Calculations on Li2YZr2N4 [R-3m] (spin-orbit: if heavy) with DFT-r2SCAN yield a resistivity at 300 K of a square wire 8 nm wide in r2SCAN, with any correction for spin-orbit coupling of 38.6 μΩ cm.
With DFT-r2SCAN, we obtain for intermetallic YMg2Ga6 [#191] a shear modulus of 23.1 GPa, a Young's modulus of 61.7 GPa, a Poisson ratio of 0.34, a density of 5.42 g/cm³, a hydrostatic bulk modulus of 56.9 GPa and a universal anisotropy index of 2.6.
Calculations on TlAgPuBr6 (thallium silver plutonium bromide) [#163] with r²SCAN+rVV10 yield a hole mass (in the ab plane) of 1.5 m_e and a hole mass (along c) of 1.4 m_e.
Calculations on ScIr3B3 (scandium iridium boride) [#176] with DFT-r2SCAN yield an interband ε2 (3 eV) of 18 and an interband ε2 (5 eV) of 9.4.
Calculations on the (100) surface of NaAgF2 [C2/m] (13.6 Å film) with r²SCAN+D4 yield a surface ionization energy of 6.04 eV.
Calculations on CaHfNi2Sb2 (calcium hafnium nickel antimonide) [#115] (temperature: 300) with Boltzmann equation in r²SCAN yield a mean lattice thermal conductivity in r2SCAN at 300 K of 5.8 W/(m K), a lattice thermal conductivity in its worst direction at 300 K by the Boltzmann equation in r2SCAN of 5.03 W/(m K), a ratio of the best direction's lattice thermal conductivity to the worst's at 300 K by the Boltzmann equation in r2SCAN of 1.23, a mean width of the phonons, as a share of their frequency, at 300 K by the Boltzmann equation in r2SCAN of 0.88 % and a share of the lattice thermal conductivity that is tunnelling between modes at 300 K by the Boltzmann equation in r2SCAN of 1.31 %.
Calculations on intermetallic Mn3Fe7Ni2Pd2 [#99] with DFT-r2SCAN (remark: doubtful: it includes the strain energy of another functional's geometry) yield a formation energy of 0.14 eV per atom.
With r²SCAN+rVV10 and HSE06, we obtain for AgC2S2O6F6 [#2] an electronic permittivity of 2.60, an ionic permittivity of 1.49, a refractive index of 1.61, a birefringence of 0.279, a reflectance below the gap of 0.055 and an electronic polarisability of 18.5 Å³ per formula unit.
Calculations on LiCaPuCl6 [P-31c] with r²SCAN+rVV10 yield a sizes of spin moments (with spin-orbit coupling, Pu) of 4.55 μB and a net spin moment (with spin-orbit coupling) of 4.86 μB per formula unit.
With DFT-r2SCAN, we obtain for intermetallic Sr4Pt2Ag [#166] a resistivity times mean free path along worst axis of 24.3 ×10⁻¹⁶ Ω m².
Calculations on intermetallic Ca4Ag2AuBi [#166] with PET-OMat-S (machine-learned potential) yield a formation energy of -0.58 eV per atom.
Calculations on FeCoPd2 [P4/mmm] with DFT-r2SCAN (remark: metallic, and in good metals electrons carry most of the heat) yield a bulk over shear modulus of 2.61, a longitudinal sound speed of 5.19 km/s, a transverse sound speed of 2.62 km/s, a mean sound speed of 2.93 km/s, a Debye temperature of 367 K and a minimum lattice thermal conductivity of 1.0 W/(m K).
With DFT-r2SCAN, we obtain for Li2PbF6 (lithium lead fluoride) [#162] a static dielectric constant of 7.6.
Calculations on La2Co2Br (lanthanum cobalt bromide) [#187] with DFT-r2SCAN yield a plasma frequency of 1.98 eV, a rms Fermi velocity of 2.70 ×10⁵ m/s, a resistivity times mean free path of 38.2 ×10⁻¹⁶ Ω m², a lowest plasma frequency of 0.94 eV, a highest plasma frequency of 2.33 eV and a resistivity times mean free path along best axis of 29.1 ×10⁻¹⁶ Ω m².
Calculations on AlBNP [#25] (under biaxial strain of -3% in the (010) plane, other dimensions fixed) with CHGNet 0.3.0 (machine-learned potential) (remark: doubtful: it relaxed to a cell whose proportions differ from the given one's by over 8%; without LO-TO splitting) yield a highest zone-center phonon of 541 cm⁻¹.
Calculations on CeH2CP2O6 [#12] with r²SCAN+U yield an elastic constant (C44) of 30.1 GPa, an elastic constant (C55) of 29.6 GPa, an elastic constant (C66) of 19.8 GPa, an elastic constant (C15) of -10.0 GPa, an elastic constant (C25) of 3.1 GPa and an elastic constant (C35) of 7.6 GPa.
With DFT-PBEsol, we obtain for Si3Ge3N8 [#9] a highest zone-centre vibration of the computed cell of 979.5 cm⁻¹ and an energy of mixing from Si3N4 and Ge3N4 in the P31c structure of 0.537 meV/atom.
Calculations on LiGaPaBr6 (lithium gallium protactinium bromide) [#163] with r²SCAN+rVV10 yield an electron mass (in the ab plane) of 22 m_e and an electron mass (along c) of 29 m_e.
Calculations on TlMnSbI6 [#149] with r²SCAN+U+rVV10 yield a volume of 41.2 Å³ per atom.
With DFT-r2SCAN, we obtain for CaY2RhO6 (calcium yttrium rhodium oxide) [#14] a bulk modulus of 153 GPa.
With r²SCAN+SOC, we obtain for HfTi2Pt4Sb4 (hafnium titanium platinum antimonide) [#121] (remark: The undoped crystal's own electrons and holes change the coefficient by 10 μV/K or more up to 10¹⁹ per cm³ at 900 K, and the second set's often at heavier doping and lower temperature too. Those values hang on the gap, and on giving electrons and holes the same relaxation time. HSE06 gives these bands a gap of 1.36 eV) a undoped Seebeck coefficient with scattering by density of states (600 K) of -200 μV/K and a undoped Seebeck coefficient with scattering by density of states (900 K) of -106 μV/K.
With r²SCAN+rVV10, we obtain for Li3Y2ScTe6 [C2/m] an electron density of states mass of 1.1 m_e, an effective density of conduction states at 300 K of 3.1e+19 per cm³, a distance to the next conduction band of 0.27 eV, a hole mass of 0.56 m_e, a hole density of states mass of 1.5 m_e and an effective density of valence states at 300 K of 4.5e+19 per cm³.
With r²SCAN+rVV10, we obtain for Cs3LiU2Te6 (cesium lithium uranium telluride) [#12] a band centre from the Fermi level (filled shells, Te 5s) of -10.57 eV, an electrons per atom (filled shells, Te 5p) of 4.7 and a band centre from the Fermi level (filled shells, Te 5p) of -2.04 eV.
With r²SCAN+rVV10, we obtain for Ba4OBr6 [#186] a computed least direct gap of 5.05 eV.